First-principles data

| Formula | Space group | System | Functional | Remark | Result | measured |
|---|---|---|---|---|---|---|
| Yb7Ni4InGe12 | No. 83 | - | DFT-r2SCAN | - | energy above hull 13 meV/atom; cohesive energy 4.05 eV/atom; states at Fermi level 0.87 per eV per atom; unenhanced Sommerfeld coefficient 49.0 mJ/(mol K²); density 9.03 g/cm³; formation energy with spin-orbit coupling -0.662 eV/atom | - |
| YAu8Al2 | C2/m | - | DFT-r2SCAN | - | energy above hull 40 meV/atom; cohesive energy 3.94 eV/atom; states at Fermi level 0.27 per eV per atom; unenhanced Sommerfeld coefficient 6.9 mJ/(mol K²); density 14.25 g/cm³; formation energy with spin-orbit coupling -0.442 eV/atom | - |
| AlCl3 | No. 70 | - | r2SCAN, harmonic | - | ratio of the lowest phonon gap's upper edge to its lower (1 if there is no gap) by r2SCAN 1; zero-point energy by r2SCAN 42.5 meV per atom; vibrational entropy at 298 K by r2SCAN 109.2 J/(mol K) | AlCl3 (C2/m): standard entropy = 110.7 J/(mol K) (298.15 K) |
| ScNi9In2 | R-3m | - | DFT-r2SCAN | - | energy above hull 68 meV/atom; cohesive energy 4.39 eV/atom; states at Fermi level 0.81 per eV per atom; unenhanced Sommerfeld coefficient 22.9 mJ/(mol K²); density 8.56 g/cm³ | - |
| Ni5W3B2 metallic glass | - | - | DFT-r2SCAN | a learned potential made the glass | states at Fermi level 0.67 per eV per atom; bare Sommerfeld coefficient 1.9 ×10⁻⁴ k_B/K per atom | - |
| TmAgTe2 | No. 164 | - | r2SCAN+rVV10, harmonic, at constant volume | - | harmonic heat capacity at 298 K by r2SCAN 98.0 J/(mol K) | - |
| NiIrCo2 | No. 22 | - | PBEsol+DMFT | - | electronic heat capacity coefficient γ 33.876 mJ/(mol K²) | - |
| Fe4Ti3Si | No. 229 | at p = 15 GPa | PBEsol+DMFT | - | electronic heat capacity coefficient γ 2.976 mJ/(mol K²) | - |
| Sr2Ag3Zn4Sn | No. 115 | - | DFT-r2SCAN | - | energy above hull 80 meV/atom; cohesive energy 2.39 eV/atom; states at Fermi level 0.51 per eV per atom; unenhanced Sommerfeld coefficient 11.9 mJ/(mol K²); density 6.60 g/cm³; formation energy with spin-orbit coupling -0.256 eV/atom | - |
| KCu(CO3)F | No. 26 | - | DFT-r2SCAN | - | vibrational entropy (50 K) 13.3 J/(mol K); vibrational entropy (100 K) 46.2 J/(mol K); vibrational entropy (200 K) 107.1 J/(mol K); vibrational entropy (298 K) 152.6 J/(mol K); vibrational entropy (600 K) 249.9 J/(mol K); vibrational entropy (1000 K) 331.1 J/(mol K) | - |
| Ca4MgZnIn2 | R-3m | - | DFT-r2SCAN | - | energy above hull 5 meV/atom; cohesive energy 2.44 eV/atom; states at Fermi level 0.43 per eV per atom; unenhanced Sommerfeld coefficient 8.16 mJ/(mol K²); density 3.59 g/cm³ | - |
| Pd4CuAu4 | No. 139 | - | DFT-r2SCAN | - | energy above hull 28 meV/atom; cohesive energy 3.87 eV/atom; states at Fermi level 0.53 per eV per atom; unenhanced Sommerfeld coefficient 11.16 mJ/(mol K²); density 15.01 g/cm³; formation energy with spin-orbit coupling -0.106 eV/atom | - |
| CrMnIrSi | No. 216 | - | DFT-r2SCAN | - | energy above hull 71 meV/atom; cohesive energy 5.09 eV/atom; states at Fermi level 0.35 per eV per atom; unenhanced Sommerfeld coefficient 3.32 mJ/(mol K²); density 10.64 g/cm³; formation energy with spin-orbit coupling -0.459 eV/atom | - |
| Cu3MnS4 | No. 31 | - | DFT-r2SCAN | - | energy above hull 41 meV/atom; cohesive energy 3.80 eV/atom; states at Fermi level 0.42 per eV per atom; unenhanced Sommerfeld coefficient 7.92 mJ/(mol K²); density 4.22 g/cm³ | - |
| BaCaPd2In4 | Amm2 | - | DFT-r2SCAN | - | energy above hull 27 meV/atom; cohesive energy 3.41 eV/atom; states at Fermi level 0.33 per eV per atom; unenhanced Sommerfeld coefficient 6.24 mJ/(mol K²); density 7.13 g/cm³ | - |
| Pd5Al3 | No. 55 | - | DFT-r2SCAN | - | vibrational entropy (50 K) 24.0 J/(mol K); vibrational entropy (100 K) 84.0 J/(mol K); vibrational entropy (200 K) 186.4 J/(mol K); vibrational entropy (298 K) 257.6 J/(mol K); vibrational entropy (600 K) 392.0 J/(mol K); vibrational entropy (1000 K) 492.8 J/(mol K) | - |